Computed values

r2SCAN run on Ag2ScF6 (Pnnm) finished: ħω_p = 0.21 eV, square root of the mean-square Fermi velocity = 0.75 ×10⁵ m/s, interconnect figure of merit ρλ = 924 ×10⁻¹⁶ Ω m², plasma frequency along the direction where it is lowest = 0.12 eV, highest plasma frequency ωp in any direction = 0.30 eV, electrical resistivity times electron mean free path (ρ·λ) for transport along the best axis = 511 ×10⁻¹⁶ Ω m²
r2SCAN run on Cu2Sc2O5 (Pna21) finished: elastic tensor component C11 = 276 GPa, elastic tensor component C12 = 85.4 GPa, elastic tensor component C13 = 124 GPa, elastic tensor component C22 = 241 GPa, elastic tensor component C23 = 97.4 GPa, elastic tensor component C33 = 283 GPa